DFT results

## WMoO4 (Cmmm), at 300 K
r²SCAN+U results
median free path (heat carriers): 70 nm
median speed (heat carriers): 3.6 km/s
median lifetime (heat carriers): 20 ps

## Ba3Ti20O40 (C2/m)
HSE06 results
sizes of the largest moments within atomic spheres (Ti): 0.58 μB

## C3H3F3LiNO3S (P2_1/c)
r²SCAN+rVV10 results
elastic constant (C44): 8.0 GPa
elastic constant (C55): 6.1 GPa
elastic constant (C66): 10.8 GPa
elastic constant (C15): -1.2 GPa
elastic constant (C25): 0.5 GPa
elastic constant (C35): 0.9 GPa

## VMo2S4 (C2/m), (001) surface, ending in S over V
r²SCAN results
work function: 5.02 eV

## La3BeCrS7 (P6_3), at 300 K
r²SCAN results
lattice thermal conductivity: 2.5 W/(m K)
isotopically pure lattice thermal conductivity: 2.5 W/(m K)
lattice thermal conductivity in 100 nm grains: 1.7 W/(m K)
lattice thermal diffusivity: 1.5 mm²/s
isochoric heat capacity: 1.66 MJ/(m³ K)
heat capacity weighted anharmonic linewidth percent of frequency: 1.5

## NiCu4Au2 (I4/mmm)
r²SCAN results
unscreened plasma energy of free electrons: 5.81 eV
least unscreened plasma energy over polarisations: 5.69 eV
plasmonic quality −ε1/ε2 at 633 nm: 0.41
sunlight absorbed by an opaque piece: 32 %
daylight through a 10 nm film: 24 %
width of hyperbolic range: 0.00 eV

## Ta2AlB6 (P6/mmm)
r²SCAN results
colour CIELAB (L*): 80
colour CIELAB (a*): -1
colour CIELAB (b*): 4
colour CIELAB (C*): 5

## BaSr3Mg (C2/m)
r²SCAN results
resistivity times mean free path along worst axis: 62.1 ×10⁻¹⁶ Ω m²
spin polarisation of current: -6 %

## Ca3F7 (C2/m)
r²SCAN results
formation energy: -3.76 eV per atom

## BaCaFeN2 (C2/m)
r²SCAN and HSE06 results
highest polar longitudinal frequency: 683 cm-1

## Ti5VC4 (C2/m)
r²SCAN results
interband ε2 (0.5 eV): 69
interband ε2 (0.75 eV): 49
interband ε2 (1 eV): 32
interband ε2 (1.25 eV): 24
interband ε2 (1.5 eV): 24
interband ε2 (2 eV): 16

## Ti3Cu (P4/mmm)
r²SCAN results
states at the Fermi level per eV per atom of its element (Ti 3d): 0.70
states at the Fermi level per eV per atom of its element (Cu 3d): 0.073